Computed values

[r2SCAN] ScNiAl5Si3 in R3m: volume of the conventional unit cell (hexagonal axes) = 549.0 Å³, number of atoms in the cell = 30, volume per atom = 18.30 Å³
[r2SCAN+rVV10] PbSnTe2 in Pmc21: volume of the conventional unit cell (8 atoms) = 264.2 Å³, volume per atom = 33.02 Å³
[PBE+U] PdFe2Cr3O8 in C2/m: volume of the conventional unit cell (Z = 2) = 319.2 Å³
[r2SCAN] FeCrB3 in Cmcm: volume of the conventional unit cell = 156.8 Å³, number of formula units Z = 4
[r2SCAN] Mg3Ni5Ga2H3 in Pmmm: volume of the conventional unit cell (Z = 1) = 137.9 Å³, volume per atom = 10.61 Å³
[PBE] Ga3Ir3CrTi2 in P63/mcm: volume of the conventional unit cell = 265.7 Å³, number of atoms in the cell = 18, volume per atom = 14.76 Å³
[r2SCAN] NbW3Ta in Fmm2: volume of the conventional unit cell (20 atoms) = 331.6 Å³
[r2SCAN+rVV10] BaPt in Cmcm: volume of the conventional unit cell (8 atoms) = 231.0 Å³